Calculated properties

formula; space group; method; result
RbPTeO5; No. 2; r2SCAN meta-GGA; "avg. Bader charge (Rb) 0.90 e; avg. Bader charge (P) 3.85 e; avg. Bader charge (Te) 2.48 e; avg. Bader charge (O) -1.45 e"
TlAgTiBr6; No. 149; r2SCAN+rVV10; "avg. Bader charge (Tl) 0.73 e; avg. Bader charge (Ag) 0.55 e; avg. Bader charge (Ti) 1.94 e; avg. Bader charge (Br) -0.54 e"
Ta2Nb4Ga3C3; No. 15; r2SCAN meta-GGA; "avg. Bader charge (Ta) 1.36 e; avg. Bader charge (Nb) 1.27 e; avg. Bader charge (Ga) -0.68 e; avg. Bader charge (C) -1.92 e"
La2Mn2Cu15; No. 166; r2SCAN meta-GGA; "avg. Bader charge (La) 1.48 e; avg. Bader charge (Mn) 0.53 e; avg. Bader charge (Cu) -0.27 e"
C12H14AgF6N6P; No. 15; r2SCAN+rVV10; "avg. Bader charge (Ag) 0.62 e; avg. Bader charge (C) 0.57 e; avg. Bader charge (P) 3.99 e; avg. Bader charge (N) -1.27 e; avg. Bader charge (H) 0.08 e; avg. Bader charge (F) -0.83 e"
BaMgAlGe2; No. 119; r2SCAN meta-GGA; "avg. Bader charge (Ba) 1.25 e; avg. Bader charge (Mg) 1.55 e; avg. Bader charge (Al) 1.06 e; avg. Bader charge (Ge) -1.93 e"
Pr2PtO4; No. 64; r2SCAN meta-GGA; "avg. Bader charge (Pr) 2.18 e; avg. Bader charge (Pt) 0.72 e; avg. Bader charge (O) -1.27 e"
ZrInBi; No. 129; r2SCAN+rVV10; "avg. Bader charge (Zr) 1.06 e; avg. Bader charge (In) 0.05 e; avg. Bader charge (Bi) -1.11 e"
CaMg2Pd2Ge2; No. 166; r2SCAN meta-GGA; "avg. Bader charge (Ca) 1.45 e; avg. Bader charge (Mg) 1.55 e; avg. Bader charge (Pd) -1.19 e; avg. Bader charge (Ge) -1.08 e"
HfRh2Au; No. 123; r2SCAN meta-GGA; "avg. Bader charge (Hf) 1.84 e; avg. Bader charge (Rh) -0.54 e; avg. Bader charge (Au) -0.75 e"
La4Ni2Au; No. 9; r2SCAN meta-GGA; "avg. Bader charge (La) 1.10 e; avg. Bader charge (Ni) -1.42 e; avg. Bader charge (Au) -1.59 e"
Ag2Au8Ge; No. 123; r2SCAN meta-GGA; "avg. Bader charge (Ag) 0.29 e; avg. Bader charge (Au) -0.15 e; avg. Bader charge (Ge) 0.60 e"
Y3Au2Al7; R-3m; r2SCAN meta-GGA; "avg. Bader charge (Y) 1.50 e; avg. Bader charge (Au) -2.32 e; avg. Bader charge (Al) 0.02 e"
Cu2PuO2(PO4)2; C2/m; r2SCAN+U; "avg. Bader charge (Cu) 1.32 e; avg. Bader charge (Pu) 2.85 e; avg. Bader charge (P) 3.89 e; avg. Bader charge (O) -1.33 e"
Hf5Cu3; P4/mmm; r2SCAN meta-GGA; avg. Bader charge (Cu) -1.22 e
ZrTa2P; Cmcm; r2SCAN meta-GGA; "avg. Bader charge (Zr) 1.31 e; avg. Bader charge (Ta) 0.26 e; avg. Bader charge (P) -1.83 e"